Calculations on a-Zn0.46In0.26Hf0.15Ga0.13O1.34 with r²SCAN+rVV10 (remark: a learned potential made the glass) yield an average Ga Born effective charge Z* of 2.94 e, an average Hf Born effective charge Z* of 4.87 e, an average In Born effective charge Z* of 3.27 e, an average O Born effective charge Z* of -2.20 e and an average Zn Born effective charge Z* of 2.16 e.
Calculations on amorphous aluminum zirconium oxynitride (Zr/(Al+Zr) = 0.09, N/(N+O) = 0.41) with r²SCAN+rVV10 (remark: a learned potential made the glass) yield an average Al Born effective charge Z* of 2.71 e, an average N Born effective charge Z* of -2.42 e, an average O Born effective charge Z* of -2.10 e and an average Zr Born effective charge Z* of 4.41 e.
With r²SCAN+rVV10, we obtain for a-Si0.92Ca0.08O1.92 (remark: a learned potential made the glass) an average Ca Born effective charge Z* of 2.31 e, an average O Born effective charge Z* of -1.65 e and an average Si Born effective charge Z* of 3.24 e.
With r²SCAN+rVV10, we obtain for a-Se0.75Ge0.16Te0.09 (remark: a learned potential made the glass) an average Ge Born effective charge Z* of 2.45 e, an average Se Born effective charge Z* of -0.61 e and an average Te Born effective charge Z* of 0.63 e.
With r²SCAN+rVV10, we obtain for amorphous Zr59Y35Ti6 oxide (remark: a learned potential made the glass) an average O Born effective charge Z* of -2.53 e, an average Ti Born effective charge Z* of 4.60 e, an average Y Born effective charge Z* of 3.93 e and an average Zr Born effective charge Z* of 5.03 e.
With r²SCAN+rVV10, we obtain for amorphous Hf45Si34Al11Y10 oxide (remark: a learned potential made the glass) an average Al Born effective charge Z* of 2.92 e, an average Hf Born effective charge Z* of 4.68 e, an average O Born effective charge Z* of -2.10 e, an average Si Born effective charge Z* of 3.44 e and an average Y Born effective charge Z* of 3.82 e.
Calculations on a-Te0.5S0.35Si0.1As0.05 with r²SCAN+rVV10 (remark: a learned potential made the glass; the alloy has partly unmixed) yield an average As Born effective charge Z* of 2.20 e, an average S Born effective charge Z* of -1.63 e, an average Si Born effective charge Z* of 2.79 e and an average Te Born effective charge Z* of 0.31 e.
Calculations on a-Se0.55Sb0.4S0.05 with r²SCAN+rVV10 (remark: a learned potential made the glass) yield an average S Born effective charge Z* of -2.35 e, an average Sb Born effective charge Z* of 3.33 e and an average Se Born effective charge Z* of -2.22 e.